{"compound": "MgSiN₂ (magnesium silicon nitride)", "space_group": "R3m", "method": "PET-OMat-S (machine-learned potential)", "conventional cell volume (hexagonal axes) [Å³]": 132.9, "number of formula units Z": 3}
{"compound": "MgNiTh₂N₄", "space_group": "Pmm2", "method": "r2SCAN", "conventional cell volume (8 atoms) [Å³]": 120.3}
{"compound": "zinc blende gallium(III) phosphide", "space_group": "F4̄3m", "method": "LDA", "conventional cell volume [Å³]": 160.5, "number of formula units Z": 4}
{"compound": "In3GaO", "space_group": "Pm-3m", "method": "LDA", "conventional cell volume (Z = 1) [Å³]": 103.8}
{"compound": "SrTeO₃ (strontium tellurite)", "space_group": "P2₁/m", "method": "HSE06", "conventional cell volume [Å³]": 166.9, "number of atoms in the cell": 10}
{"compound": "Ca₅Mo₂As₄S₂", "space_group": "C2/m", "method": "r2SCAN", "conventional cell volume [Å³]": 633.1, "number of atoms in the cell": 26}
{"compound": "Nb₂AlC MAX phase", "method": "OFR2", "conventional cell volume (8 atoms) [Å³]": 115.5, "volume per atom [Å³]": 14.44}
{"compound": "ZnGa₂GeN₄", "space_group": "Cmc2₁", "method": "r2SCAN", "conventional cell volume [Å³]": 362.9, "number of formula units Z": 4}
{"compound": "LiBaAs", "space_group": "P-6m2", "method": "PBEsol", "conventional cell volume (3 atoms) [Å³]": 78.84}
{"compound": "TiAl₂Si", "space_group": "I4̄m2", "method": "OFR2", "conventional cell volume (8 atoms) [Å³]": 116.2}
{"compound": "Al₂TaNbO₈", "space_group": "Cm", "method": "PET-MAD-S 1.6 (machine-learned potential)", "conventional cell volume [Å³]": 286.3, "number of formula units Z": 2}
{"compound": "InGa₂BP₄", "space_group": "Pm", "method": "r2SCAN", "conventional cell volume [Å³]": 152.4, "number of formula units Z": 1}